First-principles data

- GaAlTeSSe [P1]: r²SCAN average distance between Te and its 2 nearest neighbours 2.584 Å